Compound; Symmetry; Case; measured; Functional; Remark; Result
Cs3Na2I5; Immm; -; -; r2SCAN+rVV10; -; "average volume of cesium atoms by Bader partitioning 39.9 Å^3; average volume of sodium atoms by Bader partitioning 10.8 Å^3; average volume of iodine atoms by Bader partitioning 57.3 Å^3"
Sn3Pb3SeSTe4; P1; periodic 2/2 multilayer; -; r²SCAN; -; V/N 32.1 Å^3/atom
CsTl2NbSe4; I-42m; -; -; r²SCAN; -; "lowest optical phonon frequency at Γ (imaginary shown as negative) 23.18 cm^-1; direction-averaged optical dielectric constant 5.706; n_∞ (orientational average) 2.389; Δn (n_e − n_o) -0.375"
RbLiPuBr5; C2/c; -; -; r2SCAN+rVV10 shifted to the HSE06 gap; -; "static refractive index n(0) 1.69; optical dielectric constant 2.85; index of refraction at 589 nm 1.71; static electronic birefringence 0.014; optical anisotropy Δn (589 nm) 0.012; Abbe's number 36"
BiInS; C2/m; at 600 kelvin; -; r2SCAN+rVV10; -; "median mean free path (MFP) of heat-conducting phonons 17 nm; median group speed of heat-conducting phonon modes 1.2 km/s; median relaxation time of heat-carrying phonons 13 ps"
W3Te2Se4; P-6m2; Te(Se) defect, 2g site at (0, 0, 0.41), under growth conditions most favorable to the defect; -; r2SCAN+rVV10 with HSE06 band edges; -; "formation energy at the VBM for charge state 0 0.02 eV; formation energy at the VBM for charge state -1 1.38 eV"
Fd-3m ZnGa2O4(100) on P4mm BaTiO3(110), fit 3; -; -; -; r2SCAN+rVV10 with HSE06 band edges; -; "band offset VBM(ZnGa2O4) − VBM(BaTiO3) -0.462 eV; band offset CBM(ZnGa2O4) − CBM(BaTiO3) 0.672 eV"
Cu2Sb-type manganese aluminum germanide; P4/nmm; Sn(Ge) defect, 1 out of 8; -; LDA; -; "density of states N(E) averaged over approximately E_F ± 0.4 eV 0.467 states/eV per atom; near-E_F spin polarization 5.06 %; M_tot per cell 18.02 μ_B; highest spin moment of any atom 2.509 μ_B"
NiInIO6; P42nm; -; -; r2SCAN shifted to the HSE06 gap; -; "calculated offset of the absorption onset above the band gap 0.85 eV; direct absorption onset at α = 10 μm⁻¹ 4.14 eV; absorption coefficient at 589 nm from direct transitions 0.00 per μm; limiting efficiency of a 0.5-micrometre-thick solar cell based on the direct absorption spectrum 2.4 %"
Sc2GaSb; Cmcm; uniaxially strained by -3.6% along [001], zero transverse strain; -; HSE; -; density of states N(E) averaged over approximately E_F ± 0.2 eV 0.363 states/eV per atom
Mg6Sb2N; Fm-3m; -; -; r²SCAN; -; "EFG V_zz (Mg) -2.48 ×10²¹ V/m²; quadrupole asymmetry parameter for magnesium 0.00; magnitude of the Mg quadrupole coupling constant 11.9 MHz; highest-frequency Mg NQR line 3.58 MHz; EFG V_zz (Sb) 0.00 ×10²¹ V/m²; EFG V_zz (N) 0.00 ×10²¹ V/m²"
C14H18Br2N2O2; P21/c; -; -; HSE; -; "calculated minimum vertical gap between the valence and conduction bands 3.72 eV; calculated energy gap including spin-orbit interaction 3.72 eV"
Ag3Cu3P2S8; P1; V(S) defect, lattice site 1a (0.4 0.5 0.78), growth environment most favourable for its incorporation; -; r2SCAN with HSE06 band edges; further charges may be stable; formation energy at the VBM for charge state 0 0.74 eV
CaAl2SiO6; P1; -; CaAl2SiO6 (Ca-Al-pyroxene, C2/c): density 3.438 g/cm³ (298 K); r²SCAN; -; "elastic shear modulus 84.4 GPa; Young's modulus 212 GPa; Poisson ratio 0.26; D_calc 3.44 g/cc; bulk modulus of elasticity 142 GPa; A_U 0.37"
V2ReC; P63/mmc; partner: Ru(0001); -; r2SCAN+rVV10; -; work of adhesion to Ru(0001) (r2SCAN+rVV10) 6.81 J/m2
TiCuB; R-3m; -; -; PET-OMat-S (machine-learned potential); -; lowest optical phonon frequency at Γ (imaginary shown as negative) 98.21 cm^-1